First-principles data

RbSrPO4 (Pnma) | r2SCAN | elastic constant (C44): 15.6 GPa | elastic constant (C55): 24.0 GPa | elastic constant (C66): 31.2 GPa
Y3Ni2 (R-3) | r2SCAN | states at the Fermi level per eV per atom of its element (Y 4d): 1.16 | states at the Fermi level per eV per atom of its element (Ni 3d): 0.39
Li2SrSnSe4 (I-42m), neutral Li interstitial, 32-atom cell | HSE06 | computed widest gap near the Fermi level: 2.377 eV | computed gap between filled and empty levels: 0.000 eV
Tb5GeTe4 (I4/m) | r²SCAN+rVV10 | density: 8.03 g/cm³ | energy above competing phases: 14 meV/atom | states at Fermi level: 0.44 per eV per atom